With r²SCAN+rVV10, we obtain for WSF4 [Pca21] a formation enthalpy of -2.37 eV/atom.